| formula | symmetry | method | result |
|---|---|---|---|
| PtCu2Al3 | P4/mmm | r2SCAN | cell volume 81.00 Å³; number of atoms in the cell 6 |
| CaAg2 | Imma | r2SCAN | cell volume 276.1 Å³; number of atoms in the cell 12 |
| Ti8Si5Ge3 | Cm | PBE | cell volume (32 atoms) 496.0 Å³ |
| C2H8IN | C2/m | r²SCAN+D4 | cell volume (48 atoms) 544.9 Å³ |
| Ca2Pt3CuGa4 | P-4m2 | r2SCAN | cell volume 185.2 Å³; number of atoms in the cell 10; volume per atom 18.52 Å³ |
| Ga2AlP3 | Cc | SevenNet-0 (machine-learned potential) | cell volume (Z = 4) 501.2 Å³ |
| ZnSnTe3 | R3m | PBEsol | cell volume (hexagonal axes) 406.3 Å³; number of formula units Z 3 |
| Li11Bi2I5 | R3m | r²SCAN+rVV10 | cell volume (hexagonal axes) 1469 Å³; number of formula units Z 3 |